Crystal; Symmetry; Theory; ΔH_f [eV per atom]
tetragonal BaAu₂Sn₂; No. 139; r²SCAN+SOC; -0.61